First-principles data

r²SCAN gives GdRuSiH (P4/nmm) a unit-cell volume of 121.9 Å³ and a number of formula units Z of 2. PBE+U predicts that Ag4Fe2O5 (Fddd) has a conventional cell volume of 1217 Å³ and a number of formula units Z of 8. r²SCAN gives Rh2Al9 (P21/c) a unit cell volume of 350.9 Å³, a number of atoms in the cell of 22 and a volume per atom of 15.95 Å³. r²SCAN+rVV10 gives Ba2ZnSe3 (Pnma) a unit cell volume of 707.3 Å³ and a number of atoms in the cell of 24. r²SCAN gives Y2FeAu (P4/mmm) (remark: doubtful) a cell volume of 88.01 Å³ and a number of atoms in the cell of 4. GGA-PBE gives TiV4Si3 (I4/mcm) a cell volume V of 430.1 Å³, a number of atoms in the cell of 32 and a volume per atom of 13.44 Å³. GGA-PBEsol gives MgCu3 (R-3m) a unit cell volume (hexagonal axes) of 157.9 Å³ and a number of formula units Z of 3. WC gives wurtzite BP a volume of the unit cell (Z = 2) of 46.25 Å³ and a volume per atom of 11.56 Å³. r²SCAN gives VCu63 (Fm-3m) a cell volume V of 2947 Å³, a number of atoms in the cell of 256 and a volume per atom of 11.51 Å³. PET-OMat-S (machine-learned potential) gives Rh5Pb3 (Cmmm) a unit cell volume of 283.3 Å³ and a number of formula units Z of 2. GFN1-xTB (tight binding) gives Ga3InAs4 (P3m1) a cell volume of 194.5 Å³, a number of atoms in the cell of 8 and a volume per atom of 24.31 Å³. HSE06+D3 predicts that HfSnS4 (P2/c) has a unit cell volume (12 atoms) of 261.4 Å³ and a volume per atom of 21.78 Å³. r²SCAN predicts that Mn3FeRh2As3 (Amm2) has a unit cell volume of 266.6 Å³ and a number of atoms in the cell of 18. BLYP predicts that BaLuO6I (P312) has a cell volume (9 atoms) of 161.8 Å³. PET-OMat-S (machine-learned potential) predicts that Cd3TiRh4 (P4/mmm) has a volume of the unit cell (Z = 1) of 130.3 Å³ and a volume per atom of 16.29 Å³. PET-OMat-S (machine-learned potential) gives Sr2CaSSe2 (C2/c) a volume of the unit cell (24 atoms) of 685.9 Å³. PET-MAD-S 1.6 (machine-learned potential) gives BaGe2F6 (Immm) a cell volume of 301.2 Å³, a number of atoms in the cell of 18 and a volume per atom of 16.73 Å³. GGA-PBE gives Al3B2P2As3 (R3m) a unit-cell volume (hexagonal axes, 30 atoms) of 560.0 Å³ and a volume per atom of 18.67 Å³. HSE predicts that Sm2ZnSi (P4/mmm) has a unit cell volume (Z = 1) of 105.9 Å³ and a volume per atom of 26.47 Å³. GGA-PBE gives A15 Mo3Pt (Pm-3n) a unit cell volume of 125.7 Å³ and a number of formula units Z of 2. HSEsol gives MgPo (Fm-3m) a unit-cell volume (8 atoms) of 224.5 Å³ and a volume per atom of 28.06 Å³. r²SCAN+rVV10 gives Pd2HfIn (Fm-3m) a cell volume V (16 atoms) of 277.1 Å³. rev-vdW-DF2 predicts that CaSn2Cu3O6 (P4mm) has a unit cell volume (12 atoms) of 181.5 Å³. r²SCAN predicts that Ru2Pt (R-3m) has a cell volume V (hexagonal axes) of 253.8 Å³ and a number of atoms in the cell of 18. DFT-LDA predicts that SnS (Pmn21) has a cell volume V (Z = 2) of 92.77 Å³. PET-OMat-S (machine-learned potential) predicts that Co3GaAl2In (C2/m) has a cell volume of 199.4 Å³, a number of formula units Z of 2 and a volume per atom of 14.24 Å³. GGA-PBEsol predicts that InAl3N4 (Pm) has a volume of the conventional unit cell of 92.92 Å³ and a number of formula units Z of 1. r²SCAN gives Zn2AlPN4 (I-4) a unit-cell volume (Z = 2) of 165.7 Å³. r²SCAN predicts that ErFeZn2 (P4/nmm) has a conventional cell volume (Z = 2) of 141.4 Å³. SevenNet-l3i5 (machine-learned potential) predicts that Li4IrO4 (I4/m) (remark: not the ground state) has a volume of the unit cell (18 atoms) of 196.5 Å³. r²SCAN gives Sc2CuAl2 (C2/m) a volume of the unit cell (20 atoms) of 372.0 Å³ and a volume per atom of 18.60 Å³. r²SCAN gives BeCuAgGeS4 (I-4) a unit cell volume of 295.4 Å³, a number of formula units Z of 2 and a volume per atom of 18.47 Å³.